Q: What does HSE06 hybrid DFT give for CuSnON [Pmc21]?
A: The unit cell volume is 132.4 Å³ and the number of formula units Z is 2.

Task: estimate the MACE-MPA-0 (machine-learned potential) result for NbTa3C2 [C2/m].
Answer: conventional cell volume 332.9 Å³ and number of formula units Z 4

Task: estimate the PET-OMat-S (machine-learned potential) result for orthorhombic Cu$_{3}$Ge.
Answer: unit cell volume 101.8 Å³ and number of formula units Z 2

Task: estimate the r2SCAN meta-GGA result for Ba$_{2}$N$_{2}$I [C2/c].
Answer: volume of the conventional unit cell 546.0 Å³ and number of formula units Z 4

Task: estimate the BLYP result for Rb2SeCl4I2 [I4/mmm].
Answer: cell volume (18 atoms) 699.6 Å³

Q: What does r2SCAN meta-GGA give for YAgSe$_{2}$ [P2$_{1}$2$_{1}$2$_{1}$]?
A: The unit cell volume (Z = 4) is 399.0 Å³.

Task: estimate the PET-MAD-S 1.6+D3(BJ) (machine-learned potential) result for LiAlF$_{4}$ [R-3m].
Answer: cell volume (hexagonal axes) 168.4 Å³, number of atoms in the cell 18 and volume per atom 9.358 Å³

Q: What does r2SCAN meta-GGA give for NbO$_{2}$ [Pnma]?
A: The volume of the unit cell (Z = 4) is 151.4 Å³.

Q: What does r2SCAN meta-GGA give for Mo$_{2}$WN$_{6}$ [C222]?
A: The volume of the unit cell (18 atoms) is 370.7 Å³ and the volume per atom is 20.60 Å³.

Task: estimate the OFR2 result for ScTiCu$_{4}$In$_{2}$ [P4/mmm].
Answer: cell volume (Z = 1) 121.9 Å³ and volume per atom 15.24 Å³

Q: What does vdW-DF2 give for cuprostibite (Cu$_{2}$Sb)?
A: The volume of the unit cell (Z = 2) is 113.6 Å³.

Q: What does r2SCAN meta-GGA give for SrNiAlSi$_{2}$ [I-4m2]?
A: The cell volume (Z = 2) is 175.9 Å³.

Task: estimate the r2SCAN meta-GGA result for LaRuSiO$_{5}$ [Pbam].
Answer: volume of the conventional unit cell (Z = 4) 371.8 Å³

Task: estimate the PET-OMat-S (machine-learned potential) result for La$_{2}$GaSi$_{2}$Ge [P-6m2].
Answer: unit cell volume 136.2 Å³, number of atoms in the cell 6 and volume per atom 22.70 Å³

Q: What does DFT (PBEsol) give for Co$_{2}$NiCuAl$_{4}$ [Pmm2]?
A: The volume of the unit cell is 93.97 Å³ and the number of formula units Z is 1.

Task: estimate the PET-OMat-S (machine-learned potential) result for InGaAsP [Cm].
Answer: cell volume 402.2 Å³ and number of formula units Z 4